Simulation summary

| crystal | space group | method | remark | result |
|---|---|---|---|---|
| RaCd2Sb2 | P-3m1 | LDA+SOC | - | volume of the conventional unit cell 158.4 Å³; number of atoms in the cell 5; volume per atom 31.67 Å³ |
| breyite (CaSiO3) | P-1 | r2SCAN meta-GGA | - | unit-cell volume 375.9 Å³; number of formula units Z 6 |
| FeCuZn6 | P4/mmm | SevenNet-0 (machine-learned potential) | not the ground state | conventional cell volume (Z = 1) 109.2 Å³ |
| ScAl2Ga3As6 | P31m | GFN1-xTB (tight binding) | - | cell volume V 262.6 Å³; number of atoms in the cell 12 |